First-principles data

With r2SCAN, of the electrons alone, at long wavelengths, we obtain for ScTaS4 [P2] a n_max − n_min of 0.770 and a refractive index of 2.970.